First-principles data

Formula; Symmetry; Functional; Result
Ba3IrO6; C2/m; r2SCAN; "energy above hull 0.0 meV/atom; cohesive energy 5.25 eV/atom; density 6.91 g/cm³; formation energy with spin-orbit coupling -2.234 eV/atom"
SrLaTi2O6; Pc; r2SCAN+U; "other spins edge below the valence band top 3.16 eV; other spins edge above the conduction band bottom 0.31 eV"